## Ba4NS in C2/m
r²SCAN+rVV10 results
remark: elastically unstable
second-order elastic constant C11: 34.6 GPa
second-order elastic constant C12: 6.3 GPa
second-order elastic constant C13: 9.7 GPa
second-order elastic constant C22: 39.8 GPa
second-order elastic constant C23: 13.9 GPa
second-order elastic constant C33: 40.0 GPa

## Cr3Si-type Ti3Pt
r2SCAN results
a-axis lattice constant: 5.027 Å
volumetric mass density: 8.853 g/cc
mean nearest-neighbour (NN) spacing: 2.588 Å
observed: a = 5.024 Å (A15)

## Pd8Ga2B in C2/m
r2SCAN results
gallium electric field gradient (V_zz): 2.67 ×10²¹ V/m²
Ga-site field-gradient asymmetry parameter: 0.88
unsigned quadrupole coupling constant (QCC) of Ga: 11.0 MHz
highest-frequency Ga NQR line: 6.18 MHz
boron electric field gradient (V_zz): 1.24 ×10²¹ V/m²
B-site field-gradient asymmetry parameter: 0.47

## TiCo3Zn2 in Cmmm
r2SCAN results
calculated VBM–CBM gap: 0.00 eV

## Cu6Zn3As4S12 in P1
r²SCAN shifted to the HSE06 gap results
principal refractive index at 589 nm (57° from a): 3.23
refractive index at 589 nm at 27° to the c axis: 3.39
refractive index for 589 nm light polarised at an angle of 22° to the b-axis: 3.45

## AgCuBi in I4/mmm, lattice fixed to that of AgCuSn
r2SCAN results
near-Fermi-level density of states (DOS, window half-width ≈ 0.2 eV): 0.379 states/eV per atom

## C20H22N4O6 in P-1
r²SCAN+rVV10 results
E_above_hull: 300 meV per atom
crystal binding energy relative to isolated atoms: 4.82 eV per atom
volumetric mass density: 1.48 g/cc

## DySb in Fm-3m, electrons
r²SCAN with spin–orbit coupling results
remark: The undoped crystal's own electrons and holes change the coefficient by 10 μV/K or more up to 10²⁰ per cm³ at 300 K, up to 10²¹ at 600 K and up to 10²¹ at 900 K, and the second set's often at heavier doping and lower temperature too. Those values hang on the overlap, and on giving electrons and holes the same relaxation time. r2SCAN can close a real gap. In the DFT code and without spin-orbit coupling, HSE06 gives these bands no gap
Seebeck coefficient at room temperature and a carrier concentration of 1e+18 cm⁻³: -7 uV/K
Seebeck coefficient at room temperature and a carrier concentration of 1e+19 cm⁻³: -7 uV/K
Seebeck coefficient at room temperature and a carrier concentration of 1e+20 cm⁻³: -7 uV/K
Seebeck coefficient at room temperature and a carrier concentration of 1e+21 cm⁻³: -10 uV/K

## MgY2Al7 in P-4m2
PBEsol results
room-temperature resistivity: 38.8 μΩ-cm

## Sc2PdAu in P4/mmm
r2SCAN results
a-axis lattice constant: 3.337 Å
unit cell dimension c: 6.692 Å
volumetric mass density: 8.764 g/cc
mean nearest-neighbour (NN) spacing: 2.882 Å
minimum distance between any two atoms: 2.871 Å

## K2NaGdCl6 in Fm-3m
r²SCAN+rVV10 results
N_v at room temperature: 6.4e+20 cm^-3
spacing between the uppermost valence band and the next one of like spin: 0.00 eV
energy offset to the valence-band maximum of the other spin channel: 0.00 eV

## La4Ge3S12 in R3c
r2SCAN results
formation energy: -1.56 eV per atom